Computed values

According to r2SCAN+U, monoclinic InMoO₄ (C2/c) has a shear modulus μ of 58.0 GPa, a Young's modulus of elasticity of 155 GPa, a Poisson's ratio of 0.34, a calculated density of 6.61 g/cc, a B of 150 GPa and a universal anisotropy of 1.1.
According to DFT-r2SCAN, tetragonal Y₂Rh₅As₂ (P4/mmm) has a shear modulus μ of 65.7 GPa, a Young's modulus of elasticity of 172 GPa, a Poisson's ratio of 0.31, a calculated density of 9.10 g/cc, a B of 149 GPa and a universal anisotropy of 0.16.
At the DFT-r2SCAN level, rhombohedral Ca₃Rh₇B₂ (R3̄m) shows a shear modulus μ of 56.6 GPa, a Young's modulus of elasticity of 150 GPa, a Poisson's ratio of 0.33, a calculated density of 7.67 g/cc, a B of 144 GPa and a universal anisotropy of 0.61.
According to DFT-r2SCAN, Ta10W (C2/m) has a shear modulus μ of 69.3 GPa, a Young's modulus of elasticity of 187 GPa, a Poisson's ratio of 0.35, a calculated density of 16.9 g/cc, a B of 211 GPa and a universal anisotropy of 0.06.